DFT results

According to HSE06, BiTeO4 (space group Cc) has an electronic permittivity of 4.99, a refractive index of 2.23, a birefringence of 0.141, a reflectance below the gap of 0.146 and an electronic polarisability of 11.5 Å³ per formula unit.
At the r2SCAN+rVV10 level, cesium rubidium bismuth antimonide (Cs4Rb2BiSb) (space group No. 187) shows an electron mass (in the ab plane) of 0.20 m_e and an electron mass (along c) of 0.17 m_e.
At the r2SCAN level, the Y-In-Al compound Y6InAl5 (space group No. 71) shows an interband ε2 (3 eV) of 15 and an interband ε2 (5 eV) of 4.1.
At the LDA level, the (001) surface of NaCl-type neptunium arsenide (film 11.4 angstroms in thickness) shows a magnetic moment of 1.87 μB/atom.
At the r2SCAN level, vanadium chromium gallium carbide (V3CrGa2C2) (space group No. 156) shows a plasma frequency of 1.95 eV, a rms Fermi velocity of 1.73 ×10⁵ m/s, a resistivity times mean free path of 25.1 ×10⁻¹⁶ Ω m², a lowest plasma frequency of 1.17 eV, a highest plasma frequency of 2.23 eV and a resistivity times mean free path along best axis of 19.7 ×10⁻¹⁶ Ω m².
According to r2SCAN, TaCaFeAu metallic glass (atomic ratio Ta:Ca:Fe:Au = 64:16:11:9) (remark: a learned potential made the glass; the alloy has partly unmixed; this method failed its lab check) has a vibrational thermal conductivity at 300 K of 0.37 W/(m K).
According to r2SCAN, AlVO4 (aluminum vanadate) (space group No. 13) has an electron Frohlich coupling of 2.62, an electron polaron binding of 246 meV, a hole Frohlich coupling of 1.88 and a hole polaron binding of 175 meV.
At the r2SCAN level, La3CuSiS7 (space group P63) shows a distance to the next valence band of 0.00 eV.